First-principles data

With r2SCAN+rVV10, we obtain for InCrSe3 (P21/m) a band centre from the valence band top (filled shells, Se 4p) of -2.71 eV.
Calculations on MnGe3I8 (R-3m) with r2SCAN+U+rVV10 yield a band centre from the valence band top (filled shells, I 5p) of -2.07 eV.
With r2SCAN+rVV10, we obtain for AcLi2KSb2 (P-3m1) a band centre from the valence band top (filled shells, Sb 5s) of -8.17 eV, an electrons per atom (filled shells, Sb 5p) of 4.3 and a band centre from the valence band top (filled shells, Sb 5p) of -1.31 eV.
With r2SCAN+rVV10, we obtain for SnCeBa2S6 (P21/c) a band centre from the valence band top (filled shells, Sn 5s) of -7.91 eV, an electrons per atom (filled shells, Sn 5p) of 2.0, an electrons per atom (filled shells, S 3p) of 4.8 and a band centre from the valence band top (filled shells, S 3p) of -1.43 eV.
With r2SCAN+U+rVV10, we obtain for Mn3TlLi4Cl12 (P1) a band centre from the valence band top (filled shells, Cl 3p) of -2.32 eV.
Calculations on NpKRb2Cl6 (P21/c) with r2SCAN+U yield a band centre from the valence band top (filled shells, Np 5f) of -0.27 eV, an electrons per atom (filled shells, Cl 3p) of 5.6 and a band centre from the valence band top (filled shells, Cl 3p) of -3.08 eV.
With r2SCAN+rVV10, we obtain for PuBrCl3 (Cmcm) a band centre from the valence band top (filled shells, Cl 3p) of -2.30 eV.
Calculations on VPaAgS4 (Imma) with r²SCAN yield a band centre from the valence band top (filled shells, V 3d) of -1.34 eV, an electrons per atom (filled shells, S 3p) of 4.5 and a band centre from the valence band top (filled shells, S 3p) of -3.51 eV.